Formula	Space group	Theory	Result
FeSe	P63/mmc	DFT (PBEsol)	unit-cell volume (4 atoms) 58.58 Å³
Sr2LaNbO6	C2/m	rev-vdW-DF2	unit-cell volume 303.3 Å³; number of formula units Z 2
Mn2Fe5Ni	P4mm	MEAM (force field)	unit-cell volume 94.48 Å³; number of formula units Z 1; volume per atom 11.81 Å³
Sn2Ge3CSi4	Cm	r2SCAN meta-GGA	unit-cell volume 423.3 Å³; number of atoms in the cell 20
SnV2CGe2	P3m1	rev-vdW-DF2	unit-cell volume 102.6 Å³; number of formula units Z 1
Sc2BN3	P-3m1	SevenNet-0 (machine-learned potential)	unit-cell volume 53.21 Å³; number of formula units Z 1
β-mercury sulfide	F-43m	AM05	unit-cell volume 207.9 Å³; number of formula units Z 4
Cd4SnSSe4	R3m	DFT (PBEsol)	unit-cell volume (hexagonal axes, 30 atoms) 674.5 Å³